Computed values

At the DFT (r2SCAN) level, BaPtIn₂(130) surface in Cmcm, orthorhombic shows a surface energy γ of 0.7 J/m².
At the DFT (r2SCAN) level, Ti₄TaC₄(312̄) surface in C2/m, monoclinic shows a surface energy γ of 2.0 J/m².
At the DFT (r2SCAN) level, NaHg₇(110) surface in Fm3̄m, cubic shows a surface energy γ of 0.3 J/m².
At the DFT (r2SCAN) level, CsVN₂(100) surface in C2/c, monoclinic shows a surface energy γ of 0.3 J/m².
At the r²SCAN+rVV10 level, Tl₄As₂O₇(0001) surface in P3̄m1, trigonal shows a surface energy γ of 0.4 J/m².
According to DFT (r2SCAN), LiNi₄Cd₈(112) surface in I4/mmm, tetragonal (ISPIN = 1) has a surface energy γ of 1.0 J/m².
According to DFT (r2SCAN), the (20-1) surface of Fe9Ge in C2 has a surface energy γ of 2.0 J/m².
At the r²SCAN+rVV10 level, half-Heusler HfCoBi(111) surface (ISPIN = 1) (remark: may be polar) shows a surface energy γ of 2.0 J/m².